Computed values

K2Co3V2O8(OH)2 (C2/m) by HSE06 → sizes of the largest moments within atomic spheres (Co) 2.61 μB